Ti-doped Al2O3 glass (23 cation % Ti) / r²SCAN+rVV10 (remark: a learned potential made the glass; this method failed its lab check; its conductivities tend to be low) / thermal conductivity (Allen-Feldman, 300 K) 1.43 W/(m·K) / thermal diffusivity at room temperature 0.565 mm²/s